Q: What does DFT (r2SCAN) give for Sr2Pt2In3 in C2/m?
A: The optical absorption per unit volume of a small spherical particle in water between 400 and 700 nm is 23 μm²/μm³ and the optical absorption per unit volume of a small spherical particle in water between 700 and 1350 nm is 6.2 μm²/μm³.

Task: estimate the r2SCAN with HSE06 band edges result for Mg substituting for Ga (Mg_Ga) in GaInBa2O5 in Imma (remark: further charges may be stable).
Answer: ZPL energy for electron capture by the 0 charge state 2.56 eV, lattice reorganization energy λ (e⁻ capture, initial q = 0) 0.97 eV, average phonon energy for electron capture in charge state 0 45 meV, lower-bound estimate of the Huang–Rhys parameter S for electron trapping in charge state 0 21.6, classical ΔE_b for nonradiative electron capture at charge 0 0.64 eV and emission peak energy for radiative electron capture in charge state 0 1.59 eV

Q: What does DFT (r2SCAN) give for GaIn3IrSr in Pmma?
A: The elastic stiffness constant C11 is 117 GPa, the elastic stiffness constant C12 is 61.6 GPa, the elastic stiffness constant C13 is 39.2 GPa, the elastic stiffness constant C22 is 110 GPa, the elastic stiffness constant C23 is 48.5 GPa and the elastic stiffness constant C33 is 99.3 GPa.

Q: What does DFT (r2SCAN) give for AgCu2VSe4 in P-42m?
A: The rms atomic displacement of silver per Cartesian direction at 0 K is 0.050 angstrom, the rms atomic displacement of copper per Cartesian direction at 0 K is 0.050 angstrom, the rms atomic displacement of vanadium per Cartesian direction at 0 K is 0.041 angstrom and the rms atomic displacement of selenium per Cartesian direction at 0 K is 0.044 angstrom.

Task: estimate the hybrid DFT (HSE06) result for V2SrF6 in P-31m.
Answer: magnitude of the largest V magnetic moment within atomic spheres 2.28 μB

Task: estimate the DFT (r2SCAN) result for FeNi14Ir in Amm2.
Answer: V_zz at the Fe nucleus -3.30 ×10²¹ V/m² and electric field gradient asymmetry η at the iron nucleus 0.02

Q: What does DFT (r2SCAN) give for Er on top of AlAs(110)?
A: The areal energy density of the interface is -2.72 J/m².

Q: What does rVV10 give for a neutral Se vacancy (V_Se) (next to 2 Mo and 1 Sn) in MoSnSe4 in Cm (36 atoms/cell)?
A: The average DOS within approximately ±0.4 eV of the Fermi level is 0.487 states/eV per atom.

Task: estimate the hybrid DFT (HSE06) result for NaErS2O8 in P2_1/m (remark: 4f levels left out).
Answer: calculated smallest valence-to-conduction band separation at the same k-point 7.93 eV

Q: What does DFT (r2SCAN) give for Li substituting for Zn in BaAg2Zn2 in I4/mmm (1 in 10)?
A: The average DOS within approximately ±0.4 eV of the Fermi level is 0.475 states/eV per atom.

Task: estimate the HSE06+BSE result for C4H4O2 in P2_1 (at 1.5 GPa).
Answer: E_B of the lowest-lying direct exciton 2.467 eV and E_opt (first bright exciton) 3.823 eV

Q: What does HSE06 + SOC give for p-type transport in MgCa2Li4Si2N6 in C2/m?
A: The maximum power factor divided by relaxation time at 300 K is 19 ×10¹⁰ W/(m K² s), the maximum power factor divided by relaxation time at 600 K is 34 ×10¹⁰ W/(m K² s) and the maximum power factor divided by relaxation time at 900 K is 40 ×10¹⁰ W/(m K² s).

Q: What does DFT (r2SCAN) give for Ga3PtBa2 in Fmmm?
A: The unscreened free-electron (Drude) plasma energy is 3.58 eV, the minimum Drude plasma frequency over polarization directions is 1.61 eV, the first (lowest) plasmon energy is 10.11 eV, the plasmonic FOM (−Re ε/Im ε) at 633 nm is 0.81 and the solar absorptance at zero transmittance is 43 %.

Task: estimate the DFT (r2SCAN) result for HfYB4 in P6/mmm (superlattice, 2/2 stacking).
Answer: ΔH_f -0.86 eV atom⁻¹

Task: estimate the r2SCAN+rVV10 result for BeBaCl4 in Pnna.
Answer: hole effective mass along a 1.6 m_e, b-axis hole effective mass 4.3 m_e and c-axis hole mass m_h,c 7.7 m_e

Task: estimate the r2SCAN+rVV10 result for the dilute limit of Cu doping in In3Te4 in R-3m (remark: it replaces In; with a chemical potential of -0.52 eV for the replaced atom).
Answer: enthalpy of solution from the pure element 0.58 eV